First-principles data

When Ni4CuGa3 [P4/mmm] is calculated with DFT-r2SCAN, the spectral width of the hyperbolic regime is 0.00 eV and the average interband contribution to Im(ε) in the 800–2500 nm range is 20. We ran DFT-r2SCAN on ScMgIn6 [P4/mmm] and found that its spectral width of the hyperbolic regime is 0.00 eV and its average interband contribution to Im(ε) in the 800–2500 nm range is 68. We ran DFT-r2SCAN on HfNbN [P4/nmm] and found that its spectral width of the hyperbolic regime is 0.00 eV and its average interband contribution to Im(ε) in the 800–2500 nm range is 42. We ran DFT-r2SCAN on MnAuAl2 [P4/mmm] and found that its spectral width of the hyperbolic regime is 0.00 eV and its average interband contribution to Im(ε) in the 800–2500 nm range is 47.